DFT results

According to r2SCAN, Ce2C2Cl [C2/c] has a C-site Vzz of -3.04 ×10²¹ V/m², an EFG asymmetry parameter η at the C site of 0.62, a Cl-site Vzz of -1.37 ×10²¹ V/m², an EFG asymmetry parameter η at the Cl site of 0.13, a size of the Cl NMR quadrupolar coupling CQ of 2.70 MHz and a highest NQR transition frequency for Cl of 1.35 MHz.

According to HSE06 with spin–orbit coupling, positive charge carriers (holes) in SrZnAsF [P4/nmm, tetragonal] has a maximum power factor per unit relaxation time (PF/τ) at room temperature of 16 ×10¹⁰ W/(m K² s), a maximum power factor per unit relaxation time (PF/τ) at 600 K of 44 ×10¹⁰ W/(m K² s) and a maximum power factor per unit relaxation time (PF/τ) at 900 K of 70 ×10¹⁰ W/(m K² s).

At the r2SCAN level, CeHf3O8 [P-1, triclinic] shows a Raman shift Δν̃ of the most intense peak of 675 cm^-1, a % of total integrated Raman intensity in the dominant peak of 15, a scattering efficiency per unit path length and solid angle of the strongest Raman peak of 230 ×10⁻⁹ per cm per sr, a Raman efficiency (total) of 1600 ×10⁻⁹ per cm per sr and an average high-frequency dielectric constant ε∞ of 5.10.

At the r²SCAN with HSE06's shift level, amorphous (Al2O3)0.396(SiO2)0.507(Y2O3)0.097 (remark: a learned potential made the glass) shows a theoretical optical band gap Eg from the Tauc plot of 6.388 eV and a refractive index at a wavelength of 633 nm of 1.640.

According to HSE06, SrMn15S16 [R-3m] has a theoretical energy gap of 2.75 eV.

At the r2SCAN level, Zr3InS [C2/m, monoclinic] shows an atomic volume of 21.1 Å³/atom.

According to r²SCAN+rVV10, the (011) surface of Ti3N2 [Immm] has a work function Φ of 3.61 eV.

According to r²SCAN+rVV10, YOF(0001) (R-3m) deposited on Ge2Sb2Te5(0001) (P-3m1) has a work per unit area to separate the interface into two free surfaces of 0.23 J/m², a shortest distance across the interface of 3.20 angstrom and an interfacial dipole of 0.05 eV.

At the r2SCAN level, ScMoAl2 [Immm, orthorhombic] shows an ε2 at 3 eV excluding the intraband (Drude) term of 21 and an ε2 at 5 eV excluding the intraband (Drude) term of 8.4.

According to HSE06, AuI3 (gold triiodide) [P-1, triclinic] has a theoretical smallest valence-to-conduction band separation at the same k-point of 1.03 eV, a theoretical energy gap including spin-orbit interaction of 0.68 eV and a theoretical spin-orbit-corrected direct band-gap energy of 1.00 eV.

At the r2SCAN level, Sc2MgNbC [P4/mmm] shows a real permittivity ε′ at 633 nm of 2.1 and an imaginary relative permittivity (2nk) at 633 nm of 16.

At the HSE12s level, AuAg4 [I4/mmm] shows a theoretical energy gap of 0.00 eV.